Simulation summary

interface between Os and ZnS(110) / DFT-r2SCAN / areal energy density of the interface 2.34 J/m2
Sc2InS (R3m, no. 160) / DFT-PBEsol / minimum optical phonon frequency ω_min at the Γ point (imaginary modes negative) 87.56 cm^-1 / phonon-limited basal-plane resistivity at room temperature 22.49 μΩ·cm / phonon contribution to the c-axis resistivity at room temperature 48.20 μΩ·cm / EPC constant λ 0.281 / electron mean free path at room temperature 7.556 nm